C$_5$H$_{13}$N$_3$O$_3$ [P$\bar{1}$]
functional: r²SCAN+rVV10 shifted to the HSE06 gap
lowest photon energy with direct absorption coefficient α$_{dir}$ ≥ 1 μm⁻¹: 6.28 eV
calculated absorption onset energy minus bandgap: 0.59 eV
lowest photon energy with direct absorption coefficient α$_{dir}$ ≥ 10 μm⁻¹: 6.36 eV
direct optical absorption coefficient α at λ = 589 nm: 0.00 per μm
photovoltaic efficiency limit of a 0.5 μm film from direct optical transitions: 0.0 %

Li$_2$BiIO$_6$ [R$\bar{3}$]
functional: r²SCAN shifted to the HSE06 gap
lowest photon energy with direct absorption coefficient α$_{dir}$ ≥ 1 μm⁻¹: 3.62 eV
calculated absorption onset energy minus bandgap: 0.39 eV
lowest photon energy with direct absorption coefficient α$_{dir}$ ≥ 10 μm⁻¹: 3.88 eV
direct optical absorption coefficient α at λ = 589 nm: 0.00 per μm
photovoltaic efficiency limit of a 0.5 μm film from direct optical transitions: 0.7 %

CsRbCN$_2$ [Cm]
functional: r²SCAN shifted to the HSE06 gap
lowest photon energy with direct absorption coefficient α$_{dir}$ ≥ 1 μm⁻¹: 4.43 eV
calculated absorption onset energy minus bandgap: 0.48 eV
lowest photon energy with direct absorption coefficient α$_{dir}$ ≥ 10 μm⁻¹: 4.97 eV
direct optical absorption coefficient α at λ = 589 nm: 0.00 per μm
photovoltaic efficiency limit of a 0.5 μm film from direct optical transitions: 0.0 %

inverse spinel CuGa$_2$O$_4$ [Imma]
functional: r²SCAN shifted to the HSE06 gap
lowest photon energy with direct absorption coefficient α$_{dir}$ ≥ 1 μm⁻¹: 3.21 eV
calculated absorption onset energy minus bandgap: 0.00 eV
lowest photon energy with direct absorption coefficient α$_{dir}$ ≥ 10 μm⁻¹: 3.31 eV
direct optical absorption coefficient α at λ = 589 nm: 0.00 per μm
photovoltaic efficiency limit of a 0.5 μm film from direct optical transitions: 2.6 %

RbAgGa$_2$Br$_8$ [P$\bar{3}$]
functional: r²SCAN+rVV10 shifted to the HSE06 gap
lowest photon energy with direct absorption coefficient α$_{dir}$ ≥ 1 μm⁻¹: 4.31 eV
calculated absorption onset energy minus bandgap: 0.57 eV
lowest photon energy with direct absorption coefficient α$_{dir}$ ≥ 10 μm⁻¹: 4.65 eV
direct optical absorption coefficient α at λ = 589 nm: 0.00 per μm
photovoltaic efficiency limit of a 0.5 μm film from direct optical transitions: 0.0 %

NaLi$_2$BiBr$_6$ [R3]
functional: r²SCAN shifted to the HSE06 gap with spin–orbit coupling
lowest photon energy with direct absorption coefficient α$_{dir}$ ≥ 1 μm⁻¹: 3.14 eV
calculated absorption onset energy minus bandgap: 0.02 eV
lowest photon energy with direct absorption coefficient α$_{dir}$ ≥ 10 μm⁻¹: 3.25 eV
direct optical absorption coefficient α at λ = 589 nm: 0.00 per μm
photovoltaic efficiency limit of a 0.5 μm film from direct optical transitions: 3.2 %

AlNb(PO$_4$)$_2$(SO$_4$) [Cc]
functional: r²SCAN shifted to the HSE06 gap
lowest photon energy with direct absorption coefficient α$_{dir}$ ≥ 1 μm⁻¹: 4.52 eV
calculated absorption onset energy minus bandgap: 0.16 eV
lowest photon energy with direct absorption coefficient α$_{dir}$ ≥ 10 μm⁻¹: 4.76 eV
direct optical absorption coefficient α at λ = 589 nm: 0.00 per μm
photovoltaic efficiency limit of a 0.5 μm film from direct optical transitions: 0.0 %

ZnMnIn2O6 [R3]
functional: r²SCAN+U shifted to the HSE06 gap
lowest photon energy with direct absorption coefficient α$_{dir}$ ≥ 1 μm⁻¹: 3.49 eV
calculated absorption onset energy minus bandgap: 0.16 eV
lowest photon energy with direct absorption coefficient α$_{dir}$ ≥ 10 μm⁻¹: 3.69 eV
direct optical absorption coefficient α at λ = 589 nm: 0.00 per μm
photovoltaic efficiency limit of a 0.5 μm film from direct optical transitions: 1.2 %

BaMnSi2S6 [C2/c]
functional: r²SCAN shifted to the HSE06 gap
lowest photon energy with direct absorption coefficient α$_{dir}$ ≥ 1 μm⁻¹: 3.42 eV
calculated absorption onset energy minus bandgap: 0.28 eV
lowest photon energy with direct absorption coefficient α$_{dir}$ ≥ 10 μm⁻¹: 4.07 eV
direct optical absorption coefficient α at λ = 589 nm: 0.00 per μm
photovoltaic efficiency limit of a 0.5 μm film from direct optical transitions: 1.6 %

Dion–Jacobson layered perovskite CsBa$_2$Ta$_3$O$_{10}$
functional: r²SCAN shifted to the HSE06 gap
lowest photon energy with direct absorption coefficient α$_{dir}$ ≥ 1 μm⁻¹: 4.57 eV
calculated absorption onset energy minus bandgap: 1.16 eV
lowest photon energy with direct absorption coefficient α$_{dir}$ ≥ 10 μm⁻¹: 5.08 eV
direct optical absorption coefficient α at λ = 589 nm: 0.00 per μm
photovoltaic efficiency limit of a 0.5 μm film from direct optical transitions: 0.0 %

NaBr$_{11}$ [P$\bar{1}$]
functional: r²SCAN+rVV10 shifted to the HSE06 gap
lowest photon energy with direct absorption coefficient α$_{dir}$ ≥ 1 μm⁻¹: 2.82 eV
calculated absorption onset energy minus bandgap: 0.20 eV
lowest photon energy with direct absorption coefficient α$_{dir}$ ≥ 10 μm⁻¹: 3.10 eV
direct optical absorption coefficient α at λ = 589 nm: 0.00 per μm
photovoltaic efficiency limit of a 0.5 μm film from direct optical transitions: 6.3 %

wolframite InTaO4 [P2/c]
functional: r²SCAN shifted to the HSE06 gap
lowest photon energy with direct absorption coefficient α$_{dir}$ ≥ 1 μm⁻¹: 5.53 eV
calculated absorption onset energy minus bandgap: 0.21 eV
lowest photon energy with direct absorption coefficient α$_{dir}$ ≥ 10 μm⁻¹: 5.78 eV
direct optical absorption coefficient α at λ = 589 nm: 0.00 per μm
photovoltaic efficiency limit of a 0.5 μm film from direct optical transitions: 0.0 %

CsLiPbBr$_4$ [P2$_1$/m]
functional: r²SCAN shifted to the HSE06 gap with spin–orbit coupling
lowest photon energy with direct absorption coefficient α$_{dir}$ ≥ 1 μm⁻¹: 3.72 eV
calculated absorption onset energy minus bandgap: 0.06 eV
lowest photon energy with direct absorption coefficient α$_{dir}$ ≥ 10 μm⁻¹: 3.75 eV
direct optical absorption coefficient α at λ = 589 nm: 0.00 per μm
photovoltaic efficiency limit of a 0.5 μm film from direct optical transitions: 0.5 %

Li$_2$(SH)(SeH) [Pmc2$_1$]
functional: r²SCAN shifted to the HSE06 gap
lowest photon energy with direct absorption coefficient α$_{dir}$ ≥ 1 μm⁻¹: 4.61 eV
calculated absorption onset energy minus bandgap: 0.46 eV
lowest photon energy with direct absorption coefficient α$_{dir}$ ≥ 10 μm⁻¹: 6.13 eV
direct optical absorption coefficient α at λ = 589 nm: 0.00 per μm
photovoltaic efficiency limit of a 0.5 μm film from direct optical transitions: 0.0 %

C$_8$H$_{12}$O$_8$Si [P$\bar{4}$2$_1$c]
functional: r²SCAN+rVV10 shifted to the HSE06 gap
lowest photon energy with direct absorption coefficient α$_{dir}$ ≥ 1 μm⁻¹: 6.89 eV
calculated absorption onset energy minus bandgap: 0.37 eV
lowest photon energy with direct absorption coefficient α$_{dir}$ ≥ 10 μm⁻¹: 7.98 eV
direct optical absorption coefficient α at λ = 589 nm: 0.00 per μm
photovoltaic efficiency limit of a 0.5 μm film from direct optical transitions: 0.0 %

RbKBeBr$_4$ [P2$_1$/m]
functional: r²SCAN+rVV10 shifted to the HSE06 gap
lowest photon energy with direct absorption coefficient α$_{dir}$ ≥ 1 μm⁻¹: 6.01 eV
calculated absorption onset energy minus bandgap: 0.21 eV
lowest photon energy with direct absorption coefficient α$_{dir}$ ≥ 10 μm⁻¹: 6.83 eV
direct optical absorption coefficient α at λ = 589 nm: 0.00 per μm
photovoltaic efficiency limit of a 0.5 μm film from direct optical transitions: 0.0 %

Hg$_3$SiO$_2$F$_6$ [P$\bar{3}$m1]
functional: r²SCAN+rVV10 shifted to the HSE06 gap
lowest photon energy with direct absorption coefficient α$_{dir}$ ≥ 1 μm⁻¹: 3.97 eV
calculated absorption onset energy minus bandgap: 0.17 eV
lowest photon energy with direct absorption coefficient α$_{dir}$ ≥ 10 μm⁻¹: 5.71 eV
direct optical absorption coefficient α at λ = 589 nm: 0.00 per μm
photovoltaic efficiency limit of a 0.5 μm film from direct optical transitions: 0.0 %

Li$_2$Al$_2$Te$_3$Se [C2]
functional: r²SCAN+rVV10 shifted to the HSE06 gap
lowest photon energy with direct absorption coefficient α$_{dir}$ ≥ 1 μm⁻¹: 3.71 eV
calculated absorption onset energy minus bandgap: 0.58 eV
lowest photon energy with direct absorption coefficient α$_{dir}$ ≥ 10 μm⁻¹: 3.90 eV
direct optical absorption coefficient α at λ = 589 nm: 0.00 per μm
photovoltaic efficiency limit of a 0.5 μm film from direct optical transitions: 0.9 %

C$_{10}$H$_{14}$Cl$_4$ [P2$_1$]
functional: r²SCAN+rVV10 shifted to the HSE06 gap
lowest photon energy with direct absorption coefficient α$_{dir}$ ≥ 1 μm⁻¹: 6.00 eV
calculated absorption onset energy minus bandgap: 0.00 eV
lowest photon energy with direct absorption coefficient α$_{dir}$ ≥ 10 μm⁻¹: 6.00 eV
direct optical absorption coefficient α at λ = 589 nm: 0.00 per μm
photovoltaic efficiency limit of a 0.5 μm film from direct optical transitions: 0.0 %

Cs3NdHo2Se6 [C2/m]
functional: r²SCAN+rVV10 shifted to the HSE06 gap
remark: 4f levels left out
lowest photon energy with direct absorption coefficient α$_{dir}$ ≥ 1 μm⁻¹: 3.24 eV
calculated absorption onset energy minus bandgap: 0.68 eV
lowest photon energy with direct absorption coefficient α$_{dir}$ ≥ 10 μm⁻¹: 3.34 eV
direct optical absorption coefficient α at λ = 589 nm: 0.00 per μm
photovoltaic efficiency limit of a 0.5 μm film from direct optical transitions: 2.1 %

Sr$_3$Br$_5$Cl [P2/m]
functional: r²SCAN+rVV10 shifted to the HSE06 gap
lowest photon energy with direct absorption coefficient α$_{dir}$ ≥ 1 μm⁻¹: 5.96 eV
calculated absorption onset energy minus bandgap: 0.32 eV
lowest photon energy with direct absorption coefficient α$_{dir}$ ≥ 10 μm⁻¹: 6.71 eV
direct optical absorption coefficient α at λ = 589 nm: 0.00 per μm
photovoltaic efficiency limit of a 0.5 μm film from direct optical transitions: 0.0 %

microcline KAlSi$_3$O$_8$
functional: r²SCAN shifted to the HSE06 gap
lowest photon energy with direct absorption coefficient α$_{dir}$ ≥ 1 μm⁻¹: 7.78 eV
calculated absorption onset energy minus bandgap: 0.95 eV
lowest photon energy with direct absorption coefficient α$_{dir}$ ≥ 10 μm⁻¹: 8.84 eV
direct optical absorption coefficient α at λ = 589 nm: 0.00 per μm
photovoltaic efficiency limit of a 0.5 μm film from direct optical transitions: 0.0 %

CsLiIn$_2$Br$_8$ [R32]
functional: r²SCAN+rVV10 shifted to the HSE06 gap
lowest photon energy with direct absorption coefficient α$_{dir}$ ≥ 1 μm⁻¹: 4.12 eV
calculated absorption onset energy minus bandgap: 0.18 eV
lowest photon energy with direct absorption coefficient α$_{dir}$ ≥ 10 μm⁻¹: 4.45 eV
direct optical absorption coefficient α at λ = 589 nm: 0.00 per μm
photovoltaic efficiency limit of a 0.5 μm film from direct optical transitions: 0.0 %

Sr$_3$LuFeO$_6$ [R$\bar{3}$c]
functional: r²SCAN+U shifted to the HSE06 gap
lowest photon energy with direct absorption coefficient α$_{dir}$ ≥ 1 μm⁻¹: 3.69 eV
calculated absorption onset energy minus bandgap: 0.27 eV
lowest photon energy with direct absorption coefficient α$_{dir}$ ≥ 10 μm⁻¹: 4.08 eV
direct optical absorption coefficient α at λ = 589 nm: 0.00 per μm
photovoltaic efficiency limit of a 0.5 μm film from direct optical transitions: 0.8 %

Tl3Mg2SnF9 [P-3m1]
functional: r²SCAN shifted to the HSE06 gap
lowest photon energy with direct absorption coefficient α$_{dir}$ ≥ 1 μm⁻¹: 4.31 eV
calculated absorption onset energy minus bandgap: 0.08 eV
lowest photon energy with direct absorption coefficient α$_{dir}$ ≥ 10 μm⁻¹: 4.49 eV
direct optical absorption coefficient α at λ = 589 nm: 0.00 per μm
photovoltaic efficiency limit of a 0.5 μm film from direct optical transitions: 0.0 %

C3H8AgN5O2 [P2_1]
functional: r²SCAN+rVV10 shifted to the HSE06 gap
lowest photon energy with direct absorption coefficient α$_{dir}$ ≥ 1 μm⁻¹: 3.53 eV
calculated absorption onset energy minus bandgap: 0.02 eV
lowest photon energy with direct absorption coefficient α$_{dir}$ ≥ 10 μm⁻¹: 3.92 eV
direct optical absorption coefficient α at λ = 589 nm: 0.00 per μm
photovoltaic efficiency limit of a 0.5 μm film from direct optical transitions: 1.2 %

C$_{18}$H$_{15}$ClN$_2$O$_2$S [P$\bar{1}$]
functional: r²SCAN+rVV10 shifted to the HSE06 gap
lowest photon energy with direct absorption coefficient α$_{dir}$ ≥ 1 μm⁻¹: 3.87 eV
calculated absorption onset energy minus bandgap: 0.07 eV
lowest photon energy with direct absorption coefficient α$_{dir}$ ≥ 10 μm⁻¹: 3.90 eV
direct optical absorption coefficient α at λ = 589 nm: 0.00 per μm
photovoltaic efficiency limit of a 0.5 μm film from direct optical transitions: 0.1 %

C$_{10}$H$_6$Cl$_6$CoN$_2$ [P$\bar{4}$b2]
functional: r²SCAN+rVV10 shifted to the HSE06 gap
lowest photon energy with direct absorption coefficient α$_{dir}$ ≥ 1 μm⁻¹: 4.35 eV
calculated absorption onset energy minus bandgap: 0.36 eV
direct optical absorption coefficient α at λ = 589 nm: 0.00 per μm
photovoltaic efficiency limit of a 0.5 μm film from direct optical transitions: 0.0 %